Task: estimate the DFT-r2SCAN result for CuMnBiSe₃ [P2₁/m] (remark: not the ground state).
Answer: unit cell volume 272.2 Å³, number of formula units Z 2 and volume per atom 22.69 Å³

Task: estimate the DFT-PBEsol result for SrCu2PbSb2 [P-3m1].
Answer: unit cell volume 147.2 Å³ and number of formula units Z 1

Q: What does DFT-r2SCAN give for Ta₃Mo₃C₂N [P3]?
A: The unit cell volume is 117.0 Å³, the number of atoms in the cell is 9 and the volume per atom is 13.00 Å³.

Task: estimate the DFT-r2SCAN result for ScTi₇Nb₈C₁₆ [P-1].
Answer: cell volume V 346.6 Å³ and number of atoms in the cell 32

Task: estimate the PET-OMat-S (machine-learned potential) result for TaW₄Mo₃ [Cmmm].
Answer: cell volume 260.0 Å³ and number of atoms in the cell 16

Task: estimate the DFT-PBEsol result for FePd3B4 [Cm].
Answer: unit cell volume (Z = 2) 159.9 Å³

Q: What does DFT-r2SCAN give for LaMgGa₄ [P6/mmm]?
A: The conventional cell volume is 122.5 Å³ and the number of formula units Z is 1.

Q: What does RPBE give for zircon-type GdVO₄?
A: The volume of the unit cell is 348.0 Å³ and the number of atoms in the cell is 24.

Task: estimate the PET-OMat-S (machine-learned potential) result for Gd₂Te₃ [Pnma].
Answer: volume of the unit cell 632.6 Å³, number of formula units Z 4 and volume per atom 31.63 Å³

Q: What does MACE-MPA-0 (machine-learned potential) give for ZrNi₂In [P6₃/mmc]?
A: The unit-cell volume is 130.4 Å³ and the number of atoms in the cell is 8.

Q: What does DFT-PBEsol give for N-melilite (Y₂Si₃O₃N₄)?
A: The unit cell volume (Z = 2) is 280.3 Å³.

Task: estimate the DFT-HSE06 result for TiMo₃ [Immm].
Answer: unit cell volume 123.4 Å³ and number of atoms in the cell 8

Task: estimate the DFT-PBE result for Sc₆In₂CN [Fm-3m].
Answer: unit cell volume (Z = 4) 734.1 Å³

Task: estimate the AM05 result for TiN.
Answer: unit cell volume (8 atoms) 74.43 Å³

Q: What does DFT-r2SCAN give for Ga₄Bi₃As [I-42m]?
A: The unit cell volume (16 atoms) is 471.2 Å³.

Q: What does r²SCAN+U give for Ba₂FeUO₆ [Fm-3m]?
A: The unit-cell volume is 588.8 Å³ and the number of atoms in the cell is 40.

Task: estimate the DFT-r2SCAN result for Ba3Ca2Si2N6 [C2/c].
Answer: cell volume V (Z = 4) 894.9 Å³ and volume per atom 17.21 Å³

Q: What does DFT-r2SCAN give for ScGa₂ [Imma]?
A: The unit cell volume (12 atoms) is 212.2 Å³.

Q: What does DFT-r2SCAN give for GeSi₃O₈ [Pmmm]?
A: The unit-cell volume is 98.17 Å³ and the number of formula units Z is 1.

Q: What does DFT-r2SCAN give for Cr2RhIr [Cmmm]?
A: The volume of the unit cell is 108.9 Å³ and the number of atoms in the cell is 8.

Q: What does HSEsol give for Rb24MgCd7I40 [I-4m2]?
A: The cell volume is 6257 Å³ and the number of atoms in the cell is 144.

Q: What does SevenNet-l3i5 (machine-learned potential) give for Zr₆PtBi₂ [P-62m]?
A: The volume of the unit cell is 207.5 Å³ and the number of formula units Z is 1.

Task: estimate the DFT-r2SCAN result for BaGe(AsO₄)₂ [C2/m].
Answer: volume of the unit cell 336.0 Å³, number of atoms in the cell 24 and volume per atom 14.00 Å³

Task: estimate the DFT-PBEsol result for AuAg₄In [Cmmm].
Answer: volume of the unit cell 209.0 Å³, number of atoms in the cell 12 and volume per atom 17.42 Å³